At the r²SCAN level, KCs₂ [I4/mmm] shows a twice the first moment of the Eliashberg function α²F(ω) in r2SCAN of 3 meV² and a logarithmic moment ω_log of the Eliashberg spectral function at the r2SCAN level of 3.0 meV.